crystal  space group  method  result
SnSr4S5  #79  r2SCAN+rVV10  conventional cell volume (20 atoms) 538.4 Å³
AlZn2LiSe4  #121  HISS  conventional cell volume 363.3 Å³; number of atoms in the cell 16; volume per atom 22.70 Å³
Fe2Pt2NiPd  P1  EAM (force field)  conventional cell volume (Z = 2) 154.4 Å³
antifluorite lithium sulfide  #225  BLYP  conventional cell volume 191.4 Å³; number of atoms in the cell 12
Y2NiGe4  Amm2  r²SCAN  conventional cell volume 269.9 Å³; number of formula units Z 2
Sr2PbV2O8  R3m  r²SCAN  conventional cell volume (hexagonal axes) 554.6 Å³; number of atoms in the cell 39
Ni2AuBi  F-43m  LDA  conventional cell volume (16 atoms) 251.4 Å³
In2TaTi  #123  GGA-PBEsol  conventional cell volume 74.60 Å³; number of atoms in the cell 4
CdMg2O3  #164  mBEEF  conventional cell volume 63.55 Å³; number of atoms in the cell 6; volume per atom 10.59 Å³
MnTiSr2Se6  #164  GGA-PBEsol  conventional cell volume 232.5 Å³; number of atoms in the cell 10; volume per atom 23.25 Å³
Ca(ClO4)2 (calcium perchlorate)  #15  r2SCAN+rVV10  conventional cell volume 569.8 Å³; number of formula units Z 4; volume per atom 12.95 Å³
AgCoGe2  #26  GGA-PBE  conventional cell volume (Z = 2) 129.5 Å³
YMoO3  Pnma  r2SCAN+U+rVV10  conventional cell volume (Z = 4) 245.2 Å³; volume per atom 12.26 Å³
BeScP  #129  r²SCAN  conventional cell volume (6 atoms) 81.78 Å³; volume per atom 13.63 Å³
GaNi2S3  #9  GGA-PBEsol  conventional cell volume (24 atoms) 399.3 Å³
NiPtCoFe  #47  PET-OMat-S (machine-learned potential)  conventional cell volume (Z = 1) 49.57 Å³
AlPt2Nb  #123  SevenNet-0 (machine-learned potential)  conventional cell volume 62.74 Å³; number of atoms in the cell 4; volume per atom 15.68 Å³
SrP2  #11  PET-OMAD-S (machine-learned potential)  conventional cell volume 131.6 Å³; number of atoms in the cell 6
BaGe2  Fd-3m  r²SCAN  conventional cell volume (24 atoms) 607.2 Å³; volume per atom 25.30 Å³
tetradymite (Bi2Te2S)  #166  r2SCAN+D3(BJ)  conventional cell volume (hexagonal axes, 15 atoms) 476.9 Å³
PdMn4O5  #10  PBE+U  conventional cell volume 256.0 Å³; number of formula units Z 2
CdZnLi2As2  #115  LDA  conventional cell volume 107.0 Å³; number of formula units Z 1
chalcopyrite CdGeP2  I-42d  r2SCANh  conventional cell volume (Z = 4) 357.0 Å³
B4N2PAs  #160  HSE  conventional cell volume (hexagonal axes) 218.9 Å³; number of formula units Z 3